First-principles data

[r²SCAN] Bi1 Cs2 I6 Tl1 (Fm-3m): unit cell volume = 2060 Å³, number of atoms in the cell = 40, volume per atom = 51.51 Å³
[r²SCAN] ordered Hg0.25Zn0.75S0.25Te0.75 (Amm2): unit cell volume = 444.9 Å³, number of atoms in the cell = 16
[HSE06] Hg1 Sb4 Sn2 Zn1 (I-4): unit cell volume = 531.1 Å³, number of formula units Z = 2, volume per atom = 33.19 Å³
[GGA-PBEsol] Ti2AgC (P-3m1): unit cell volume = 110.6 Å³, number of formula units Z = 2
[r²SCAN] Ni2 O2 Sr1 (I4_1/amd): unit cell volume = 287.0 Å³, number of formula units Z = 4, volume per atom = 14.35 Å³
[PET-OMat-S (machine-learned potential)] C4 Hf1 Nb2 V1 (R3m): unit cell volume (hexagonal axes) = 265.9 Å³, number of formula units Z = 3
[r2SCAN+rVV10] Hg1 S4 Ta2 (R-3m): unit cell volume (hexagonal axes, Z = 3) = 433.2 Å³, volume per atom = 20.63 Å³
[BEEF-vdW] Al19 Sc4 Ti3 Zr2 (P4/mmm): unit cell volume (28 atoms) = 481.3 Å³
[GGA-PBEsol] Co1 Cu2 Ga1 Sc4 (R-3m): unit cell volume (hexagonal axes) = 393.8 Å³, number of atoms in the cell = 24
[GGA-PBE] As1 In3 P2 (P3m1): unit cell volume (Z = 1) = 165.0 Å³
[SevenNet-0 (machine-learned potential)] Ag3 Pt2 Y3 (P-62m): unit cell volume = 179.6 Å³, number of formula units Z = 1
[GFN1-xTB (tight binding)] GeSi5C5Sn (P3m1): unit cell volume (Z = 1) = 156.5 Å³